- tetragonal CuIn2PS2 [I-4m2], electrons in the conduction band: HSE06 + spin-orbit coupling Seebeck coefficient at 600 K (doping 1e+18 per cm³) -322 μV/K, Seebeck coefficient at 600 K (doping 1e+19 per cm³) -147 μV/K, Seebeck coefficient at 600 K (doping 1e+20 per cm³) -47 μV/K
- tetragonal Ho2Be2SiO7 [P-421m], mobile holes (h⁺): HSE06 hybrid DFT (remark: The holes are so heavy that they may hop rather than move in bands, which the calculation assumes) Seebeck coefficient at 600 K (doping 1e+18 per cm³) 852 μV/K, Seebeck coefficient at 600 K (doping 1e+19 per cm³) 654 μV/K, Seebeck coefficient at 600 K (doping 1e+20 per cm³) 455 μV/K, Seebeck coefficient at 600 K (doping 1e+21 per cm³) 257 μV/K
- Li7Ge2 [Cmmm], electrons: r2SCAN + spin-orbit coupling (remark: The undoped crystal's own electrons and holes change the coefficient by 10 μV/K or more up to 10²¹ per cm³ at 300 K, up to 10²¹ at 600 K and up to 10²¹ at 900 K, and the second set's often at heavier doping and lower temperature too. Those values hang on the overlap, and on giving electrons and holes the same relaxation time. r2SCAN can close a real gap. HSE06 gives these bands no gap) Seebeck coefficient at 600 K (doping 1e+18 per cm³) -9 μV/K, Seebeck coefficient at 600 K (doping 1e+19 per cm³) -9 μV/K, Seebeck coefficient at 600 K (doping 1e+20 per cm³) -9 μV/K, Seebeck coefficient at 600 K (doping 1e+21 per cm³) -6 μV/K
- orthorhombic magnesium cadmium oxide Mg3CdO4 [Pmn21], electrons in the conduction band: r2SCAN + spin-orbit coupling Seebeck coefficient at 600 K (doping 1e+18 per cm³) -445 μV/K, Seebeck coefficient at 600 K (doping 1e+19 per cm³) -252 μV/K, Seebeck coefficient at 600 K (doping 1e+20 per cm³) -93 μV/K
- tetragonal TmBi2O4Br [P4/mmm], electrons in the conduction band: r2SCAN + spin-orbit coupling Seebeck coefficient at 600 K (doping 1e+18 per cm³) -430 μV/K, Seebeck coefficient at 600 K (doping 1e+19 per cm³) -238 μV/K, Seebeck coefficient at 600 K (doping 1e+20 per cm³) -85 μV/K
- rhombohedral yttrium silver telluride YAg3Te3 [R-3], electrons in the conduction band: HSE06 + spin-orbit coupling Seebeck coefficient at 600 K (doping 1e+18 per cm³) -651 μV/K, Seebeck coefficient at 600 K (doping 1e+19 per cm³) -455 μV/K, Seebeck coefficient at 600 K (doping 1e+20 per cm³) -274 μV/K, Seebeck coefficient at 600 K (doping 1e+21 per cm³) -114 μV/K
- hexagonal strontium gallium nitride Sr3GaN3 [P63/m], electrons in the conduction band: HSE06 + spin-orbit coupling Seebeck coefficient at 600 K (doping 1e+18 per cm³) -411 μV/K, Seebeck coefficient at 600 K (doping 1e+19 per cm³) -220 μV/K, Seebeck coefficient at 600 K (doping 1e+20 per cm³) -75 μV/K
- chalcopyrite copper indium sulfide, mobile holes (h⁺): r2SCAN + spin-orbit coupling (remark: The undoped crystal's own electrons and holes change the coefficient by 10 μV/K or more up to 10¹⁹ per cm³ at 600 K and up to 10²⁰ at 900 K, and the second set's often at heavier doping and lower temperature too. Those values, of which some even have their sign reversed, hang on the gap, and on giving electrons and holes the same relaxation time. r2SCAN usually makes a gap too narrow. HSE06 gives these bands a gap of 1.19 eV) Seebeck coefficient at 600 K (doping 1e+18 per cm³) -91 μV/K, Seebeck coefficient at 600 K (doping 1e+19 per cm³) 451 μV/K, Seebeck coefficient at 600 K (doping 1e+20 per cm³) 317 μV/K, Seebeck coefficient at 600 K (doping 1e+21 per cm³) 141 μV/K
- tetragonal thallium gallium diselenide [I4/mcm], mobile holes (h⁺): HSE06 + spin-orbit coupling Seebeck coefficient at 600 K (doping 1e+18 per cm³) 558 μV/K, Seebeck coefficient at 600 K (doping 1e+19 per cm³) 363 μV/K, Seebeck coefficient at 600 K (doping 1e+20 per cm³) 172 μV/K, Seebeck coefficient at 600 K (doping 1e+21 per cm³) 41 μV/K
- rhombohedral GaAl(BO3)2 [R-3], electrons in the conduction band: HSE06 + spin-orbit coupling Seebeck coefficient at 600 K (doping 1e+18 per cm³) -612 μV/K, Seebeck coefficient at 600 K (doping 1e+19 per cm³) -414 μV/K, Seebeck coefficient at 600 K (doping 1e+20 per cm³) -221 μV/K, Seebeck coefficient at 600 K (doping 1e+21 per cm³) -66 μV/K
- cubic magnesium cadmium telluride Mg3CdTe4 [P-43m], electrons in the conduction band: HSE06 + spin-orbit coupling Seebeck coefficient at 600 K (doping 1e+18 per cm³) -366 μV/K, Seebeck coefficient at 600 K (doping 1e+19 per cm³) -182 μV/K, Seebeck coefficient at 600 K (doping 1e+20 per cm³) -77 μV/K
- monoclinic strontium copper sulfide Sr2Cu2S3 [C2/m], mobile holes (h⁺): HSE06 + spin-orbit coupling Seebeck coefficient at 600 K (doping 1e+18 per cm³) 663 μV/K, Seebeck coefficient at 600 K (doping 1e+19 per cm³) 466 μV/K, Seebeck coefficient at 600 K (doping 1e+20 per cm³) 282 μV/K, Seebeck coefficient at 600 K (doping 1e+21 per cm³) 131 μV/K
- La3AlO6 [Cmc21], electrons: HSE06 + spin-orbit coupling Seebeck coefficient at 600 K (doping 1e+18 per cm³) -695 μV/K, Seebeck coefficient at 600 K (doping 1e+19 per cm³) -497 μV/K, Seebeck coefficient at 600 K (doping 1e+20 per cm³) -306 μV/K, Seebeck coefficient at 600 K (doping 1e+21 per cm³) -136 μV/K
- tetragonal Ba3In2O5Se [P4/mmm], mobile holes (h⁺): HSE06 + spin-orbit coupling Seebeck coefficient at 600 K (doping 1e+18 per cm³) 620 μV/K, Seebeck coefficient at 600 K (doping 1e+19 per cm³) 422 μV/K, Seebeck coefficient at 600 K (doping 1e+20 per cm³) 233 μV/K, Seebeck coefficient at 600 K (doping 1e+21 per cm³) 106 μV/K
- cubic Zn4P6N12Se [I-43m], mobile holes (h⁺): HSE06 + spin-orbit coupling Seebeck coefficient at 600 K (doping 1e+18 per cm³) 853 μV/K, Seebeck coefficient at 600 K (doping 1e+19 per cm³) 655 μV/K, Seebeck coefficient at 600 K (doping 1e+20 per cm³) 457 μV/K, Seebeck coefficient at 600 K (doping 1e+21 per cm³) 260 μV/K
- MoTe4Br [P-1], holes: HSE06 + spin-orbit coupling Seebeck coefficient at 600 K (doping 1e+18 per cm³) 666 μV/K, Seebeck coefficient at 600 K (doping 1e+19 per cm³) 468 μV/K, Seebeck coefficient at 600 K (doping 1e+20 per cm³) 272 μV/K, Seebeck coefficient at 600 K (doping 1e+21 per cm³) 91 μV/K
- cubic thorium dioxide [Fm-3m], electrons in the conduction band: r2SCAN + spin-orbit coupling Seebeck coefficient at 600 K (doping 1e+18 per cm³) -878 μV/K, Seebeck coefficient at 600 K (doping 1e+19 per cm³) -680 μV/K, Seebeck coefficient at 600 K (doping 1e+20 per cm³) -481 μV/K, Seebeck coefficient at 600 K (doping 1e+21 per cm³) -283 μV/K
- Nd4Cu2O7 [C2/m], holes: r2SCAN + spin-orbit coupling Seebeck coefficient at 600 K (doping 1e+18 per cm³) 744 μV/K, Seebeck coefficient at 600 K (doping 1e+19 per cm³) 546 μV/K, Seebeck coefficient at 600 K (doping 1e+20 per cm³) 347 μV/K, Seebeck coefficient at 600 K (doping 1e+21 per cm³) 151 μV/K
- Ba2Sr(BO3)2 [C2/m], electrons: HSE06 + spin-orbit coupling Seebeck coefficient at 600 K (doping 1e+18 per cm³) -530 μV/K, Seebeck coefficient at 600 K (doping 1e+19 per cm³) -333 μV/K, Seebeck coefficient at 600 K (doping 1e+20 per cm³) -152 μV/K, Seebeck coefficient at 600 K (doping 1e+21 per cm³) -43 μV/K
- black phosphorus [Cmce], mobile holes (h⁺): HSE06 + spin-orbit coupling Seebeck coefficient at 600 K (doping 1e+18 per cm³) 353 μV/K, Seebeck coefficient at 600 K (doping 1e+19 per cm³) 244 μV/K, Seebeck coefficient at 600 K (doping 1e+20 per cm³) 90 μV/K
- rhombohedral rubidium samarium sulfide RbSmS2 [R-3m], electrons in the conduction band: HSE06 hybrid DFT Seebeck coefficient at 600 K (doping 1e+18 per cm³) -621 μV/K, Seebeck coefficient at 600 K (doping 1e+19 per cm³) -423 μV/K, Seebeck coefficient at 600 K (doping 1e+20 per cm³) -231 μV/K, Seebeck coefficient at 600 K (doping 1e+21 per cm³) -80 μV/K
- gamma-potassium nitrate, electrons in the conduction band: r2SCAN + spin-orbit coupling Seebeck coefficient at 600 K (doping 1e+18 per cm³) -730 μV/K, Seebeck coefficient at 600 K (doping 1e+19 per cm³) -532 μV/K, Seebeck coefficient at 600 K (doping 1e+20 per cm³) -335 μV/K, Seebeck coefficient at 600 K (doping 1e+21 per cm³) -151 μV/K
- Cu2CdSnSe2S2 [Fmm2], holes: r2SCAN + spin-orbit coupling (remark: The undoped crystal's own electrons and holes change the coefficient by 10 μV/K or more up to 10¹⁸ per cm³ at 300 K, up to 10¹⁹ at 600 K and up to 10²⁰ at 900 K, and the second set's often at heavier doping and lower temperature too. Those values, of which some even have their sign reversed, hang on the gap, and on giving electrons and holes the same relaxation time. r2SCAN usually makes a gap too narrow. HSE06 gives these bands a gap of 0.82 eV) Seebeck coefficient at 600 K (doping 1e+18 per cm³) -97 μV/K, Seebeck coefficient at 600 K (doping 1e+19 per cm³) 173 μV/K, Seebeck coefficient at 600 K (doping 1e+20 per cm³) 291 μV/K, Seebeck coefficient at 600 K (doping 1e+21 per cm³) 130 μV/K
- orthorhombic magnesium osmium boride MgOs3B4 [Cmcm], mobile holes (h⁺): r2SCAN + spin-orbit coupling (remark: The undoped crystal's own electrons and holes change the coefficient by 10 μV/K or more up to 10²¹ per cm³ at 300 K, up to 10²¹ at 600 K and up to 10²¹ at 900 K, and the second set's often at heavier doping and lower temperature too. Those values, of which some even have their sign reversed, hang on the overlap, and on giving electrons and holes the same relaxation time. r2SCAN can close a real gap. HSE06 gives these bands no gap) Seebeck coefficient at 600 K (doping 1e+18 per cm³) 0 μV/K, Seebeck coefficient at 600 K (doping 1e+19 per cm³) 0 μV/K
- BaNb2V2O11 [R-3m], electrons: HSE06 + spin-orbit coupling Seebeck coefficient at 600 K (doping 1e+18 per cm³) -659 μV/K, Seebeck coefficient at 600 K (doping 1e+19 per cm³) -462 μV/K, Seebeck coefficient at 600 K (doping 1e+20 per cm³) -275 μV/K, Seebeck coefficient at 600 K (doping 1e+21 per cm³) -129 μV/K
- trigonal K3Nb3O6(BO3)2 [P31m], electrons in the conduction band: HSE06 + spin-orbit coupling Seebeck coefficient at 600 K (doping 1e+18 per cm³) -573 μV/K, Seebeck coefficient at 600 K (doping 1e+19 per cm³) -377 μV/K, Seebeck coefficient at 600 K (doping 1e+20 per cm³) -198 μV/K, Seebeck coefficient at 600 K (doping 1e+21 per cm³) -81 μV/K
- tetragonal barium copper sulfur fluoride [P4/nmm], electrons in the conduction band: r2SCAN + spin-orbit coupling Seebeck coefficient at 600 K (doping 1e+18 per cm³) -515 μV/K, Seebeck coefficient at 600 K (doping 1e+19 per cm³) -318 μV/K, Seebeck coefficient at 600 K (doping 1e+20 per cm³) -138 μV/K
- Te2O5 [P21], electrons: HSE06 + spin-orbit coupling Seebeck coefficient at 600 K (doping 1e+18 per cm³) -613 μV/K, Seebeck coefficient at 600 K (doping 1e+19 per cm³) -416 μV/K, Seebeck coefficient at 600 K (doping 1e+20 per cm³) -225 μV/K, Seebeck coefficient at 600 K (doping 1e+21 per cm³) -68 μV/K
- monoclinic barium lanthanum silver sulfide Ba2LaAg5S6 [C2/m], mobile holes (h⁺): HSE06 + spin-orbit coupling Seebeck coefficient at 600 K (doping 1e+18 per cm³) 623 μV/K, Seebeck coefficient at 600 K (doping 1e+19 per cm³) 426 μV/K, Seebeck coefficient at 600 K (doping 1e+20 per cm³) 238 μV/K, Seebeck coefficient at 600 K (doping 1e+21 per cm³) 100 μV/K
- orthorhombic Ba4MgSi2N6 [Fddd], electrons in the conduction band: r2SCAN + spin-orbit coupling Seebeck coefficient at 600 K (doping 1e+18 per cm³) -628 μV/K, Seebeck coefficient at 600 K (doping 1e+19 per cm³) -430 μV/K, Seebeck coefficient at 600 K (doping 1e+20 per cm³) -236 μV/K, Seebeck coefficient at 600 K (doping 1e+21 per cm³) -74 μV/K
- BaSn2O3 [C2/c], electrons: r2SCAN + spin-orbit coupling Seebeck coefficient at 600 K (doping 1e+18 per cm³) -642 μV/K, Seebeck coefficient at 600 K (doping 1e+19 per cm³) -444 μV/K, Seebeck coefficient at 600 K (doping 1e+20 per cm³) -246 μV/K, Seebeck coefficient at 600 K (doping 1e+21 per cm³) -62 μV/K
- rhombohedral rubidium thallium oxide RbTlO2 [R-3m], mobile holes (h⁺): r2SCAN + spin-orbit coupling (remark: The undoped crystal's own electrons and holes change the coefficient by 10 μV/K or more up to 10¹⁸ per cm³ at 900 K, and the second set's often at heavier doping and lower temperature too. Those values hang on the gap, and on giving electrons and holes the same relaxation time. r2SCAN usually makes a gap too narrow. HSE06 gives these bands a gap of 2.02 eV) Seebeck coefficient at 600 K (doping 1e+18 per cm³) 866 μV/K, Seebeck coefficient at 600 K (doping 1e+19 per cm³) 668 μV/K, Seebeck coefficient at 600 K (doping 1e+20 per cm³) 470 μV/K, Seebeck coefficient at 600 K (doping 1e+21 per cm³) 276 μV/K